crystal & theory & remark & ρ$_{KG}$(300 K) [μΩ-cm] \\
\hline
amorphous W$_{58}$Ni$_{28}$Si$_{14}$ & DFT (r2SCAN) & a learned potential made the glass & 166 \\
amorphous W$_{80}$N$_{20}$ (at.%) & DFT (r2SCAN) & a learned potential made the glass & 170 \\
amorphous W55B40Ta5 & DFT (r2SCAN) & a learned potential made the glass & 170 \\
amorphous Mo$_{58}$Ti$_{16}$Nb$_{12}$P$_{14}$ & DFT (r2SCAN) & a learned potential made the glass & 144 \\